DFT results

We ran PBEsol on cubic Na<sub>3</sub>Sb and found that its cell volume V (16 atoms) is 414.2 Å³.
We ran r2SCAN+rVV10 on La<sub>2</sub>Ge<sub>2</sub>Se (R-3m) and found that its conventional cell volume (hexagonal axes, Z = 3) is 385.4 Å³ and its volume per atom is 25.69 Å³.